Computed values

| crystal | space group | method | AFQMC cohesive energy [eV/atom] | fraction of the cohesive energy due to electron correlation [%] | observed |
|---|---|---|---|---|---|
| SiF4 | F-43m | AFQMC on cohesion (with the RPA's size correction) | 4.99 | 26.1 | - |
| rhombohedral CdSnO3 | - | AFQMC on cohesion (with the RPA's size correction) | 4.23 | 47 | - |
| chalcopyrite CuAlS2 | - | AFQMC on cohesion (with the RPA's size correction) | 4.34 | 39 | - |
| BeO | Fm-3m | AFQMC on cohesion (with the RPA's size correction) | 5.66 | 28 | BeO (P63mc): cohesive energy 1172 kJ/mol, or 6.073 eV per atom (heats of formation) |
| LiBe2AlO4 | R-3m | AFQMC on cohesion (with the RPA's size correction) | 5.90 | 27 | - |
| Sr3Al2O6 | C2/m | AFQMC on cohesion (with the RPA's size correction) | 5.598 | 32 | - |